Simulation summary

Compound & Space group & System & experimental value & Functional & Remark & Result \\
\hline
Li2 Pa1 Se6 Y2 & C2/m, no. 12 & - & - & HSE06 & - & computed lowest direct bandgap 1.80 eV \\
pyrite-type nickel diselenide & - & - & - & r²SCAN & - & computed lowest direct bandgap 0.68 eV \\
C5H6N4 & P-1 & - & - & HSE06 & - & computed lowest direct bandgap 4.01 eV; computed fundamental gap including spin–orbit effects 4.01 eV \\
O4 Pd1 Ti1 & Cmmm, no. 65 & - & - & r2SCANh & - & computed lowest direct bandgap 0.92 eV; D$_{calc}$ 5.82 g/cm3; energy relative to the most stable decomposition products 34 meV per atom \\
Na3In3OsO8 & R-3m & - & - & HSE06 & - & computed lowest direct bandgap 1.32 eV \\
trigonal thulium(III) hydride & - & - & - & HSE06 & 4f levels left out & computed lowest direct bandgap 0.12 eV \\
N2 Nb1 Sc1 & P6$_{3}$/mmc, no. 194 & - & - & HSE06 & - & computed lowest direct bandgap 0.40 eV; D$_{calc}$ 6.47 g/cm3; energy relative to the most stable decomposition products -118 meV per atom \\
manganese gallium oxide & Imma, no. 74 & - & - & HSE06 & - & computed lowest direct bandgap 1.38 eV \\
Ca1 N2 O1 W1 & Pna2$_{1}$, no. 33 & - & - & r²SCAN & - & computed lowest direct bandgap 1.19 eV \\
Rb2BaOsO4 & I-4 & - & - & r²SCAN & - & computed lowest direct bandgap 0.46 eV; computed fundamental gap including spin–orbit effects 0.27 eV \\
Li8 Te12 Th3 Zr1 & P2, no. 3 & - & - & r²SCAN & - & computed lowest direct bandgap 1.59 eV \\
C$_{11}$H$_{12}$F$_{3}$NO$_{2}$ & P2$_{1}$, no. 4 & - & - & HSE06 & - & computed lowest direct bandgap 5.40 eV; computed fundamental gap including spin–orbit effects 5.19 eV \\
MnV2O5 & Cmcm & - & - & HSE06 & - & computed lowest direct bandgap 2.36 eV; D$_{calc}$ 4.33 g/cm3; energy relative to the most stable decomposition products 18 meV per atom \\
Au1 S3 Sc1 Sn1 & Cmcm, no. 63 & - & - & HSE06 & - & computed lowest direct bandgap 1.74 eV; computed fundamental gap including spin–orbit effects 0.98 eV; computed SOC-corrected minimum direct gap 1.61 eV \\
Al1 N1 O1 Zn1 & Pna2$_{1}$, no. 33 & - & - & r2SCANh & - & computed lowest direct bandgap 3.49 eV; D$_{calc}$ 4.62 g/cm3 \\
zinc-blende InAs & F-43m & on the r2SCAN+rVV10 structure & band gap 0.35 eV (cubic, 293 K) & G₀W₀@r2SCAN & - & computed lowest direct bandgap 0.34 eV \\